Compound & Symmetry & Functional & Remark & Result \\
\hline
Mn4CN & Fdd2 & HSE06 & doubtful & volume of the unit cell (Z = 8) 574.6 Å³ \\
MgW2 intermetallic & Fd-3m & r2SCAN & - & unit cell volume (24 atoms) 433.0 Å³ \\
PtAg3 intermetallic & Pm-3m & PBEsol & - & volume of the unit cell 64.42 Å³; number of formula units Z 1 \\
HfTaCo4 intermetallic & F-43m & r2SCAN & - & unit-cell volume (24 atoms) 316.6 Å³ \\
cerium uranium oxide (Ce2U3O10) & P-1 & r2SCAN+U & - & unit-cell volume 204.6 Å³; number of atoms in the cell 15; volume per atom 13.64 Å³ \\
HfTaC2 & Pmmn & PET-OMAD-S (machine-learned potential) & - & conventional cell volume 92.06 Å³; number of atoms in the cell 8; volume per atom 11.51 Å³ \\
rutile titanium dioxide & P42/mnm & PBEsol & - & unit-cell volume (Z = 2) 62.10 Å³ \\
TaRhCuNi3 & R3m & r2SCAN & - & unit cell volume (hexagonal axes, Z = 3) 217.2 Å³ \\
tungsten platinum silicide (WPtSi) & F-43m & RPBE & - & cell volume V 211.7 Å³; number of formula units Z 4 \\
α-PbSnF4 & P4/nmm & optB86b-vdW & - & cell volume 194.6 Å³; number of formula units Z 2 \\
cinnabar-type mercury telluride & - & SevenNet-l3i5 (machine-learned potential) & - & unit cell volume 179.3 Å³; number of atoms in the cell 6 \\
Ir2GeSi2 & I4/mmm & PET-OMat-S (machine-learned potential) & - & unit cell volume 162.5 Å³; number of formula units Z 2; volume per atom 16.25 Å³ \\